DFT results

According to r2SCAN+U, triclinic Sr₂CoSbO₆ (P1̄) has a density-of-states mass of the electrons of 12.44 mₑ, a density-of-states mass of the holes of 3.64 mₑ, an electrons' least distance to the next band, among the states near their edge of 0.00 eV, an electron mass in the lightest direction of 5.92 mₑ, an electron mass in the heaviest direction of 32.69 mₑ and a distance from the electrons' edge to the other spin's of 0.00 eV.

At the r2SCAN+rVV10, without spin-orbit coupling, at 300 K level, rhombohedral Mg₄Se₃S (R3m) shows a density-of-states mass of the electrons of 1.56 mₑ and a density-of-states mass of the holes of 2.97 mₑ.